Simulation summary

We ran HSE06 + SOC on CdSe/GaSb on GaSb(110) and found that its VBO (CdSe − GaSb) is -1.474 eV, its calculated Eg(CdSe) is 1.389 eV and its calculated Eg(GaSb) is 0.593 eV.
When CaYMn2O6 (space group Pmc21, No. 26) is calculated with DFT-r2SCAN, the total magnetic moment per atom is 0.70 Bohr magnetons per atom.
We ran PET-MAD-S 1.6 (machine-learned potential) on In4Al2As3Sb3 (space group P3m1) (on the lattice of In4Ga2As3Sb3) and found that its lowest Γ-point phonon frequency excluding acoustic modes (imaginary reported as negative) is 26.26 cm⁻¹.
When the V_O–V_O complex in sapphire (Al2O3) is calculated with DFT-r2SCAN (remark: v_O–v_O(-4) may not be converged; the host may rearrange around v_O–v_O(-4)), the pairing energy (isolated defects minus complex) for V_O^{2-} + V_O^{2-} -> (V_O–V_O)^{4-} is 1.21 eV.
When AgNb2Se2S4 (space group C2/m, No. 12) is calculated with r2SCAN+rVV10, the interband contribution to ε2 at 0.5 eV is 16, the interband contribution to ε2 at 0.75 eV is 11, the interband contribution to ε2 at 1 eV is 11, the interband contribution to ε2 at 1.25 eV is 8.3, the interband contribution to ε2 at 1.5 eV is 7.6 and the interband contribution to ε2 at 2 eV is 10.
When GeSi2As3 (space group C2/m) is calculated with r2SCAN+rVV10, the Pugh ratio (K/G) is 1.41, the longitudinal sound velocity vL is 3.89 km s⁻¹, the sound velocity vT (shear mode) is 2.35 km s⁻¹, the average sound velocity is 2.60 km s⁻¹, the Debye temperature is 271 K and the lower limit of lattice thermal conductivity is 0.59 W m⁻¹ K⁻¹.
When Y3Rh4P4 (space group Immm, No. 71) is calculated with DFT-r2SCAN, the DOS at EF is 0.37 per eV per atom.
When holes in the valence band of Au3P11 (space group Cm, No. 8) is calculated with r2SCAN + SOC (remark: The undoped crystal's own electrons and holes change the coefficient by 10 μV/K or more up to 10¹⁸ per cm³ at 900 K, and the second set's often at heavier doping and lower temperature too. Those values hang on the gap, and on giving electrons and holes the same relaxation time. r2SCAN usually makes a gap too narrow. HSE06 gives these bands a gap of 1.06 eV), the peak thermoelectric power factor per relaxation time at 300 K is 3.0 ×10¹⁰ W/(m K² s), the peak thermoelectric power factor per relaxation time at 600 K is 11 ×10¹⁰ W/(m K² s) and the peak thermoelectric power factor per relaxation time at 900 K is 22 ×10¹⁰ W/(m K² s).
We ran DFT-r2SCAN on the (100) surface of AcAs (space group Fm-3m) and found that its surface ionization potential (IP) is 3.69 eV.
When CsRbLiSb (space group P21/m, No. 11) is calculated with vdW-DF-C09 (remark: doubtful), the harmonic mean of the directional hole effective masses is 2.049 m₀.
When SrP3N6H (space group P21/c, No. 14) is calculated with DFT-r2SCAN, the effective mass of holes in a direction inclined at 19° to [101] is 3.0 m₀, the m*h,b is 5.0 m₀ and the effective mass of holes in a direction inclined at 28° to [10−1] is 16 m₀.
We ran GFN1-xTB (tight binding) on Ge3Si4C3 (space group Cm) (+0.5% biaxial strain in the (100) plane) and found that its mean atomic volume is 15.6 Å³ per atom.
When Y2SnGe (space group C2/m, No. 12) (superlattice period 2 + 2) is calculated with DFT-HSE06, the heat of formation is -0.92 eV per atom.
When a Ca_i center in Ca2SnO4 (space group Pbam, No. 55) (under the most favorable growth conditions for the defect) is calculated with r2SCAN with HSE06 band edges (remark: further charges may be stable), the energy of formation for net charge +2 with the electron chemical potential at the VBM is -2.01 eV, the energy of formation for net charge +1 with the electron chemical potential at the VBM is 1.84 eV and the energy of formation for net charge 0 with the electron chemical potential at the VBM is 4.86 eV.
We ran DFT-r2SCAN on ScPdAuSn (space group F-43m) and found that its interband contribution to ε2 at 3 eV is 8.8 and its interband contribution to ε2 at 5 eV is 12.
When RaCaMgAs2 (space group Cmc21, No. 36) is calculated with r2SCAN+rVV10 shifted to the HSE06 gap, the real part of the refractive index for E ∥ a at 589 nm is 3.38, the refractive index along the b axis at 589 nm is 3.60 and the c-axis refractive index at 589 nm is 3.30.
When amorphous Si53Al47 oxynitride with 50% N is calculated with r2SCAN+rVV10 (remark: a learned potential made the glass), the density ρ is 2.969 g cm⁻³, the Young's modulus is 176.725 GPa, the mean coordination of the cations is 4.150, the average bond length is 1.769 Å and the formation energy per atom is -2.064 eV per atom.
When Cd(0001) on SiC(110) (zinc blende structure) is calculated with r2SCAN+rVV10 (remark: this method failed its lab check), the interfacial cleavage energy is 1.57 J/m^2, the work of adhesion (lesser of the work of separation and twice the metal surface energy) is 0.92 J/m^2 and the Young's contact angle is 0 °.
When C18H28MnN6O2S2 (space group P-1, No. 2) is calculated with r2SCAN+rVV10, the elastic constant C45 is 3.8 GPa, the elastic constant C46 is -1.8 GPa and the elastic constant C56 is -1.3 GPa.
When NbMnP (space group Pnma, No. 62) is calculated with DFT-r2SCAN, the 1D u_rms(Nb) at 298 K is 0.060 Å, the 1D u_rms(Mn) at 298 K is 0.061 Å and the 1D u_rms(P) at 298 K is 0.061 Å.
We ran DFT-r2SCAN on Ba2SrLaRuZnO8 (space group Amm2, No. 38) and found that its total magnetic moment per atom is 0.21 Bohr magnetons per atom.
When NbIr2Pt (space group P4/mmm, No. 123) is calculated with AM05, the mean atomic volume is 14.8 Å³ per atom.
When MgPtIn (space group P-62m, No. 189) is calculated with DFT-r2SCAN, the perceptual lightness L* is 89, the redness (a*) is -2, the colour coordinate b* is 5 and the chroma C* is 5.
We ran DFT-r2SCAN on La5Pt2Ag (space group I4/mcm) and found that its closest La–Pt contact distance is 3.05 Å and its closest La–Ag contact distance is 3.46 Å.